PBEsol+DMFT predicts that CoIn4 [Im-3m, no. 229] has a γ_el of 14.505 mJ/(mol K²).

PBEsol+DMFT gives TiGe [Pnma, no. 62] a γ_el of 1.216 mJ/(mol K²).

PBEsol+DMFT gives A15 V3Ir [Pm-3n] (+1.5% uniaxial strain along [001]) a γ_el of 8.208 mJ/(mol K²).

PBEsol+DMFT predicts that MoSi3C4 [P3m1, no. 156] has a γ_el of 3.192 mJ/(mol K²).